Simulation summary

Q: What does r²SCAN+rVV10 give for Zr2CHF (P3m1, No. 156)?
A: The total spin moment is 0.00 μB/formula unit.

Task: estimate the BLYP result for Al5Co6Si (Cmmm, No. 65) (remark: other calculations of this phase find no net moment).
Answer: total magnetic moment per formula unit 1.46 μB

Q: What does r²SCAN+rVV10 give for LiAuS (Cmme)?
A: The M_tot is 0.00 μB per formula unit.

Q: What does revPBE give for TiHfCr2N4 (P2/m, No. 10) (remark: doubtful; another spin order may be lower)?
A: The net magnetic moment is 4.15 μB/formula unit.

Q: What does r²SCAN give for Ba5Ge3 (I4/mcm, No. 140)?
A: The total spin moment is 0.00 μB per formula unit.

Q: What does HSE06 give for Bi2RuKO6 (R3, No. 146) (remark: another spin order may be lower)?
A: The net moment per formula unit is 3.00 μB.

Q: What does r²SCAN give for MnNdAsO (P4/nmm, No. 129) (remark: 4f moments left out)?
A: The magnetic moment is 0.00 μB/formula unit.

Q: What does r²SCAN give for Ba4CoCuSi6 (Fmm2) (remark: another spin order may be lower)?
A: The total magnetic moment is 1.52 μB per formula unit.

Q: What does HSE06 give for NaTl2LuF6 (I4/m)?
A: The total magnetic moment is 0.00 μB per formula unit.

Q: What does r²SCAN give for RhCdF6 (R-3, No. 148)?
A: The M_tot per f.u. is 1.00 Bohr magnetons.

Task: estimate the GGA-PBE result for B2 RhLu.
Answer: magnetic moment per formula unit 0.00 μB

Task: estimate the MS-PBEl result for SnGdS (P4/nmm, No. 129) (remark: another spin order may be lower).
Answer: net magnetic moment 7.12 μB per formula unit

Task: estimate the HSE06 result for InHgMoF6 (P312, No. 149) (remark: another spin order may be lower).
Answer: magnetic moment per formula unit 1.00 μB

Task: estimate the PBEsol+SOC result for Gd3InO (Pm-3m) (remark: other calculations of this phase find no net moment).
Answer: total spin moment per formula unit 20.95 μB

Task: estimate the r²SCAN result for Ir2Al (Pnma).
Answer: net magnetic moment 0.00 μB per formula unit

Q: What does HSE06 give for AlNdCaO4 (Cmmm, No. 65) (remark: 4f moments left out)?
A: The magnetic moment is 0.00 μB per formula unit.

Task: estimate the r²SCAN result for Bi2PtPd (P-3m1, No. 164).
Answer: total spin moment 0.00 μB per formula unit

Q: What does r²SCAN+U give for Ni15O16 (Cmmm, No. 65)?
A: The total magnetic moment is 4.00 μB/formula unit.

Q: What does r²SCAN give for Cr2La3N6 (I4/mmm, No. 139)?
A: The total spin moment is 0.00 μB per formula unit.

Q: What does HSE06 give for Ra8In8O19 (Cm)?
A: The magnetic moment is 0.00 μB per formula unit.

Task: estimate the GGA-PBEsol result for Cu3Co (I4/mmm, No. 139) (remark: another spin order may be lower).
Answer: M_tot 1.37 μB per formula unit

Task: estimate the r²SCAN result for Bi2FeY6 (P-62m, No. 189).
Answer: net moment 0.05 μB/formula unit

Q: What does GGA-PBE give for NbTiHf2O8 (P2/m, No. 10)?
A: The magnetic moment is 0.36 μB/formula unit.

Task: estimate the r²SCAN+U result for NaTlRhMo2O15P3 (P21/m, No. 11).
Answer: magnetic moment per formula unit 0.00 μB